First-principles data

compound & space group & method & result \\
\hline
orthorhombic ZnNiVO$_4$ & Imma & r²SCAN+U & field gradient Vzz (Zn) -1.26 ×10²¹ V/m²; field gradient's asymmetry (Zn) 0.74; quadrupole coupling size (Zn) 3.71 MHz; highest NQR line (Zn) 1.03 MHz; field gradient Vzz (Ni) 0.82 ×10²¹ V/m²; field gradient's asymmetry (Ni) 0.76 \\
tetragonal Sc$_5$InAl$_2$ & I4/mcm & r²SCAN & field gradient Vzz (In) 1.38 ×10²¹ V/m²; field gradient's asymmetry (In) 0.00; quadrupole coupling size (In) 25.7 MHz; highest NQR line (In) 4.28 MHz; field gradient Vzz (Al) -0.89 ×10²¹ V/m²; field gradient's asymmetry (Al) 0.56 \\
Cs2CaCu3F12 & R-3m & r²SCAN & field gradient Vzz (Cs) -1.40 ×10²¹ V/m²; field gradient's asymmetry (Cs) 0.39; quadrupole coupling size (Cs) 0.116 MHz; highest NQR line (Cs) 0.024 MHz; field gradient Vzz (Ca) 2.41 ×10²¹ V/m²; field gradient's asymmetry (Ca) 0.02 \\
tetragonal MnPt$_5$Si & P4/mmm & r²SCAN & field gradient Vzz (Mn) 0.09 ×10²¹ V/m²; field gradient's asymmetry (Mn) 0.00; quadrupole coupling size (Mn) 0.738 MHz; highest NQR line (Mn) 0.221 MHz; field gradient's asymmetry (Si) 0.00 \\
orthorhombic Y$_4$GeSiC & Cmcm & r²SCAN & field gradient Vzz (C) 1.29 ×10²¹ V/m²; field gradient's asymmetry (C) 0.00 \\
orthorhombic La$_3$NbO$_7$ & Cmcm & r²SCAN & field gradient Vzz (Nb) 5.56 ×10²¹ V/m²; field gradient's asymmetry (Nb) 0.42; quadrupole coupling size (Nb) 43.0 MHz; highest NQR line (Nb) 7.07 MHz \\
monoclinic TiV$_2$Se$_4$ & C2/m & r²SCAN & field gradient Vzz (Ti) -4.23 ×10²¹ V/m²; field gradient's asymmetry (Ti) 0.94; quadrupole coupling size (Ti) 25.3 MHz; highest NQR line (Ti) 4.90 MHz; field gradient Vzz (V) 1.23 ×10²¹ V/m²; field gradient's asymmetry (V) 0.47 \\
KSc2F7 & Cmmm & r²SCAN & field gradient Vzz (K) -2.10 ×10²¹ V/m²; field gradient's asymmetry (K) 0.50; quadrupole coupling size (K) 3.06 MHz; highest NQR line (K) 1.59 MHz; field gradient Vzz (Sc) 0.75 ×10²¹ V/m²; field gradient's asymmetry (Sc) 0.28 \\
tetragonal Tb$_2$Pd$_2$In & P4/mbm & r²SCAN & field gradient Vzz (Pd) 12.1 ×10²¹ V/m²; field gradient's asymmetry (Pd) 0.34; quadrupole coupling size (Pd) 193 MHz; highest NQR line (Pd) 56.7 MHz; field gradient Vzz (In) 8.55 ×10²¹ V/m²; field gradient's asymmetry (In) 0.00 \\
tetragonal Mg$_6$RhPd & I4/mmm & r²SCAN & field gradient Vzz (Rh) 1.40 ×10²¹ V/m²; field gradient's asymmetry (Rh) 0.00; field gradient Vzz (Pd) 5.13 ×10²¹ V/m²; field gradient's asymmetry (Pd) 0.00; quadrupole coupling size (Pd) 81.9 MHz; highest NQR line (Pd) 24.6 MHz \\
C6H16F2N2O6SU & P-1 & r²SCAN+rVV10 & field gradient Vzz (U) 98.4 ×10²¹ V/m²; field gradient's asymmetry (U) 0.25; field gradient Vzz (S) -2.84 ×10²¹ V/m²; field gradient's asymmetry (S) 0.59; quadrupole coupling size (S) 4.76 MHz; highest NQR line (S) 2.51 MHz \\
tetragonal CrMnCo$_2$ & I4/mmm & r²SCAN & field gradient Vzz (Cr) -2.11 ×10²¹ V/m²; field gradient's asymmetry (Cr) 0.00; quadrupole coupling size (Cr) 7.66 MHz; highest NQR line (Cr) 3.83 MHz; field gradient Vzz (Mn) -1.97 ×10²¹ V/m²; field gradient's asymmetry (Mn) 0.00 \\
rhombohedral CsHgCo$_2$Br$_8$ & R$\bar{3}$ & r²SCAN+U+rVV10 & field gradient Vzz (Cs) 0.96 ×10²¹ V/m²; field gradient's asymmetry (Cs) 0.12; quadrupole coupling size (Cs) 0.080 MHz; highest NQR line (Cs) 0.017 MHz; field gradient Vzz (Co) 0.86 ×10²¹ V/m² \\
hexagonal GdRu$_3$B$_2$ & P6/mmm & r²SCAN & field gradient Vzz (Gd) 26.9 ×10²¹ V/m²; field gradient's asymmetry (Gd) 0.00; quadrupole coupling size (Gd) 827 MHz; highest NQR line (Gd) 413 MHz; field gradient Vzz (Ru) 6.38 ×10²¹ V/m²; field gradient's asymmetry (Ru) 0.97 \\
FeCo7 & Cmmm & r²SCAN & field gradient Vzz (Fe) 0.26 ×10²¹ V/m²; field gradient's asymmetry (Fe) 0.22 \\
monoclinic LaCuMgS$_3$ & P2$_1$/m & r²SCAN & field gradient Vzz (La) 6.87 ×10²¹ V/m²; field gradient's asymmetry (La) 0.60; quadrupole coupling size (La) 34.2 MHz; highest NQR line (La) 7.06 MHz; field gradient Vzz (Cu) 0.73 ×10²¹ V/m²; field gradient's asymmetry (Cu) 0.22 \\
La6Au2N & P21/c & r²SCAN & field gradient Vzz (N) 0.56 ×10²¹ V/m²; field gradient's asymmetry (N) 0.23; quadrupole coupling size (N) 0.279 MHz; highest NQR line (N) 0.226 MHz \\
hexagonal RhIr$_2$Zn$_3$Ga$_3$ & P$\bar{6}$2m & r²SCAN & field gradient Vzz (Zn) -4.97 ×10²¹ V/m²; field gradient's asymmetry (Zn) 0.29; quadrupole coupling size (Zn) 14.7 MHz; highest NQR line (Zn) 4.33 MHz; field gradient Vzz (Ga) 8.50 ×10²¹ V/m²; field gradient's asymmetry (Ga) 0.65 \\
monoclinic Ag$_2$In$_2$SeS$_3$ & C2 & r²SCAN+rVV10 & field gradient Vzz (Se) -17.0 ×10²¹ V/m²; field gradient's asymmetry (Se) 0.63 \\
monoclinic BaZnP & C2/m & r²SCAN+rVV10 & field gradient Vzz (Ba) 11.9 ×10²¹ V/m²; field gradient's asymmetry (Ba) 0.17; quadrupole coupling size (Ba) 67.7 MHz; highest NQR line (Ba) 34.0 MHz; field gradient Vzz (Zn) 14.7 ×10²¹ V/m²; field gradient's asymmetry (Zn) 0.01 \\
orthorhombic Ba$_3$Ge$_2$Sb$_2$ & Immm & r²SCAN+rVV10 & field gradient Vzz (Ge) -15.7 ×10²¹ V/m²; field gradient's asymmetry (Ge) 0.71; quadrupole coupling size (Ge) 74.2 MHz; highest NQR line (Ge) 11.8 MHz; field gradient Vzz (Sb) 22.1 ×10²¹ V/m²; field gradient's asymmetry (Sb) 0.62 \\
tetragonal SrMgNiGe$_2$ & I$\bar{4}$m2 & r²SCAN & field gradient Vzz (Ge) -7.45 ×10²¹ V/m²; field gradient's asymmetry (Ge) 0.94; quadrupole coupling size (Ge) 35.3 MHz; highest NQR line (Ge) 5.44 MHz \\
InHf4S8 & R-3m & r²SCAN+rVV10 & field gradient Vzz (In) -3.50 ×10²¹ V/m²; field gradient's asymmetry (In) 0.00; quadrupole coupling size (In) 65.3 MHz; highest NQR line (In) 10.9 MHz \\
NaNdGa4Se8 & Fddd & r²SCAN+rVV10 & field gradient Vzz (Na) -0.26 ×10²¹ V/m²; field gradient's asymmetry (Na) 0.81; quadrupole coupling size (Na) 0.655 MHz; highest NQR line (Na) 0.361 MHz \\
orthorhombic Y$_2$Mg$_3$Ga$_4$ & Cmce & r²SCAN & field gradient Vzz (Y) 6.55 ×10²¹ V/m²; field gradient's asymmetry (Y) 0.22 \\
CrCoRu2 & P4/mmm & r²SCAN & field gradient Vzz (Cr) -0.08 ×10²¹ V/m²; field gradient's asymmetry (Cr) 0.00; quadrupole coupling size (Cr) 0.303 MHz; highest NQR line (Cr) 0.152 MHz; field gradient Vzz (Co) 2.41 ×10²¹ V/m²; field gradient's asymmetry (Co) 0.00 \\
triclinic C$_{14}$H$_6$CrO$_6$S & P$\bar{1}$ & r²SCAN+rVV10 & field gradient Vzz (Cr) 4.34 ×10²¹ V/m²; field gradient's asymmetry (Cr) 0.10; quadrupole coupling size (Cr) 15.7 MHz; highest NQR line (Cr) 7.88 MHz; field gradient Vzz (S) 15.7 ×10²¹ V/m²; field gradient's asymmetry (S) 0.53 \\
tetragonal ErCrO$_4$ & I4$_1$/a & r²SCAN+U & field gradient Vzz (Cr) -4.14 ×10²¹ V/m²; field gradient's asymmetry (Cr) 0.00; quadrupole coupling size (Cr) 15.0 MHz; highest NQR line (Cr) 7.51 MHz; field gradient Vzz (O) 5.27 ×10²¹ V/m²; field gradient's asymmetry (O) 0.68 \\
C12H12AgCuN3O7 & P-1 & r²SCAN+rVV10 & field gradient Vzz (Ag) -18.6 ×10²¹ V/m²; field gradient's asymmetry (Ag) 0.62; field gradient Vzz (Cu) -11.5 ×10²¹ V/m²; field gradient's asymmetry (Cu) 0.35; quadrupole coupling size (Cu) 61.3 MHz; highest NQR line (Cu) 31.2 MHz \\
trigonal Ru$_3$P$_2$ & P$\bar{3}$m1 & r²SCAN & field gradient Vzz (P) 3.05 ×10²¹ V/m²; field gradient's asymmetry (P) 0.00 \\
monoclinic C$_3$H$_{10}$NO$_5$P & P2$_1$/c & r²SCAN+rVV10 & field gradient Vzz (P) -1.12 ×10²¹ V/m²; field gradient's asymmetry (P) 0.97; field gradient Vzz (N) 3.16 ×10²¹ V/m²; field gradient's asymmetry (N) 0.10; quadrupole coupling size (N) 1.56 MHz; highest NQR line (N) 1.21 MHz \\
orthorhombic ZrSi$_2$ & Pnma & r²SCAN & field gradient Vzz (Zr) 4.72 ×10²¹ V/m²; field gradient's asymmetry (Zr) 0.29; quadrupole coupling size (Zr) 20.1 MHz; highest NQR line (Zr) 5.93 MHz \\